DFT results

crystal	space group	theory	largest longitudinal piezoelectric stress coefficient [C/m²]	largest longitudinal piezoelectric strain coefficient [pC/N]	largest longitudinal piezoelectric voltage coefficient [mV m/N]	largest piezoelectric shear coefficient [pC/N]	hydrostatic piezoelectric coefficient [pC/N]	largest coupling of a longitudinal thickness vibration [%]
BeSnF4	Pmn21	DFT (PBEsol)	0.80	33.8	397.4	68.4	31.2	30.6
LiTaO2	R3m, No. 160	DFT (PBEsol)	0.97	12.5	88.7	29.0	0.7	2.5
CaGeP2Se6	P21	r2SCAN meta-GGA	0.29	7.1	62.7	9.4	8.1	1.8